r²SCAN+rVV10 run on C4H6EuN3O7 (space group P3_221) finished: ab-plane effective electron mass = 25 m₀
r2SCAN meta-GGA run on C2EuN2O2 (space group R3c) finished: ab-plane effective electron mass = 10 m₀, c-axis electron effective mass = 1.6 m₀
r²SCAN+rVV10 run on Cl14HfNa (space group P1) finished: electron m* at 7° relative to the c axis = 39 m₀
r2SCAN meta-GGA run on Ta3NbS6 (space group P6322) finished: ab-plane effective electron mass = 1.5 m₀, c-axis electron effective mass = 0.66 m₀
r²SCAN+rVV10 run on AuBr4Li (space group P2_1/c) finished: electron m* at 8° relative to the c axis = 0.63 m₀, effective mass of conduction electrons along a direction inclined 8° to the reciprocal lattice vector a* = 0.75 m₀, electron effective mass along [010] = 3.4 m₀
r²SCAN+rVV10 run on K3LiPu2S6 (space group C2/m) finished: effective electron mass in the a direction = 6.0 m₀, electron effective mass along [010] = 33 m₀
r²SCAN+rVV10 run on Br7CsIn2Sn2 (space group Imm2) finished: effective electron mass in the a direction = 0.32 m₀, c-axis electron effective mass = 1.2 m₀, electron effective mass along [010] = 1.8 m₀
r2SCAN meta-GGA run on GdOPZn (space group R-3m) finished: ab-plane effective electron mass = 1.1 m₀, c-axis electron effective mass = 0.59 m₀
r²SCAN+rVV10 run on As2Cl9KRb2 (space group P321) finished: ab-plane effective electron mass = 0.56 m₀, c-axis electron effective mass = 0.52 m₀
r2SCAN meta-GGA run on FrSr2AtO6 (space group R3) finished: ab-plane effective electron mass = 0.95 m₀, c-axis electron effective mass = 1.0 m₀
r²SCAN+rVV10 run on C2Cl10KLa5 (space group P2_1/c) finished: electron effective mass along [010] = 12 m₀, electron effective mass at 7° from the a axis = 33 m₀
r2SCAN meta-GGA run on laurionite-type barium chloride hydroxide finished: effective electron mass in the a direction = 0.53 m₀, c-axis electron effective mass = 0.58 m₀, electron effective mass along [010] = 0.68 m₀